Q: What does r2SCAN give for CuAg5Zn2 (space group Amm2)?
A: The E_above_hull is 65 meV atom⁻¹, the E_coh is 2.63 eV per atom, the D(EF) is 0.24 per eV per atom, the unenhanced Sommerfeld coefficient γ is 4.48 mJ/(mol K²) and the density is 9.69 g/cm^3.

Q: What does r2SCAN give for Ti2TaNb5 (space group I4/mmm)?
A: The E_above_hull is 45 meV atom⁻¹, the E_coh is 6.14 eV per atom, the D(EF) is 1.33 per eV per atom, the unenhanced Sommerfeld coefficient γ is 25.04 mJ/(mol K²), the density is 8.64 g/cm^3 and the DFT+SOC formation energy is 0.041 eV per atom.

Q: What does r2SCAN give for Fe3Al8 (space group C2/c)?
A: The E_above_hull is 10 meV atom⁻¹, the E_coh is 4.11 eV per atom, the D(EF) is 0.25 per eV per atom, the unenhanced Sommerfeld coefficient γ is 6.4 mJ/(mol K²) and the density is 4.27 g/cm^3.

Task: estimate the PBEsol+DMFT result for ZrTiTaVN2 (space group Pmm2) (1/1 superlattice).
Answer: Sommerfeld coefficient 9.528 mJ/(mol K²)

As measured, CoSi2 (Fm-3m) has a Sommerfeld coefficient of 3.69 mJ/(mol K²) (low-temperature specific heat).
Q: What does PBEsol+DMFT at 600 K with a fixed double counting, paramagnetic give for cobalt disilicide (CoSi2) (space group I4/mcm)?
A: The paramagnetic DMFT band gap is 0.0 eV, the DMFT mass enhancement 1/Z is 1.18, the DMFT electronic specific heat coefficient per formula unit is 2.9 mJ/(mol K²), the largest equal-time local moment along one axis in DMFT is 1.32 μ_B and the largest PM-state long-lived site magnetic moment along one axis calculated with DMFT is 0.07 μ_B.

Q: What does PBEsol+DMFT give for RhPt5 (space group Cmmm) ((010)-plane biaxial strain: +1.5%)?
A: The Sommerfeld coefficient is 32.118 mJ/(mol K²).

Task: estimate the r2SCAN, harmonic, at constant volume result for MnZr2Se4 (space group C2/m).
Answer: harmonic vibrational heat capacity at 298 K calculated with r2SCAN 166.6 J/(mol K)

Q: What does r2SCAN give for WNi2Ir (space group I-4m2)?
A: The E_above_hull is 29 meV atom⁻¹, the E_coh is 6.28 eV per atom, the D(EF) is 0.61 per eV per atom, the unenhanced Sommerfeld coefficient γ is 5.72 mJ/(mol K²), the density is 16.15 g/cm^3 and the DFT+SOC formation energy is -0.186 eV per atom.

Task: estimate the r2SCAN result for Mg2Pd3Ga (space group P-3m1).
Answer: E_above_hull 0.0 meV atom⁻¹, E_coh 3.81 eV per atom, D(EF) 0.37 per eV per atom, unenhanced Sommerfeld coefficient γ 5.22 mJ/(mol K²) and density 8.00 g/cm^3

As measured, MnB (Pnma) has a Sommerfeld coefficient of 5.48 mJ/(mol K²).
Task: estimate the PBEsol+DMFT result for beta-manganese monoboride (MnB).
Answer: Sommerfeld coefficient 19.380 mJ/(mol K²)

Q: What does r2SCAN give for Ba4Pt3Zn (space group Pmm2)?
A: The E_above_hull is 54 meV atom⁻¹, the E_coh is 4.05 eV per atom, the D(EF) is 0.50 per eV per atom, the unenhanced Sommerfeld coefficient γ is 9.44 mJ/(mol K²), the density is 8.02 g/cm^3 and the DFT+SOC formation energy is -0.672 eV per atom.

Q: What does r2SCAN give for Sc8Cu2Al (space group C2/m)?
A: The E_above_hull is 95 meV atom⁻¹, the E_coh is 4.09 eV per atom, the D(EF) is 0.76 per eV per atom, the unenhanced Sommerfeld coefficient γ is 19.8 mJ/(mol K²) and the density is 3.68 g/cm^3.